First-principles data

crystal & system & functional & remark & highest stable charge [e] & lowest stable charge [e] \\
\hline
4H-SiC & Ge–F defect pair (Ge_Si–F_C) & DFT-HSE06 & shallow levels aren't counted & 3 & -1 \\